Calculated properties

Formula & Symmetry & Method & Colour CIELAB (L*) & Colour CIELAB (a*) & Colour CIELAB (b*) & Colour CIELAB (C*) \\
\hline
BaCaGa & P4/nmm & DFT-r2SCAN & 74 & 4 & -1 & 4 \\
Ca$_{2}$LuSe$_{3}$ & P$\bar{3}$m1 & DFT-r2SCAN & 31 & 1 & -18 & 18 \\
Ca$_{3}$LaRh$_{8}$ & R3m & DFT-r2SCAN & 85 & 3 & 11 & 11 \\
Ti$_{6}$PtC$_{4}$ & Cmcm & DFT-r2SCAN & 74 & 0.00 & -1 & 1 \\
Ba$_{3}$Cu$_{2}$Ga$_{2}$ & C2/m & DFT-r2SCAN & 78 & 1 & 10 & 10 \\
La2Pd3Au & Fmmm & DFT-r2SCAN & 74 & 0.00 & -3 & 3 \\
HfPd$_{9}$Al$_{2}$ & P4/mmm & DFT-r2SCAN & 82 & -3 & -3 & 4 \\
LaPd2GaGe & P4/nmm & DFT-r2SCAN & 77 & 2 & 9 & 10 \\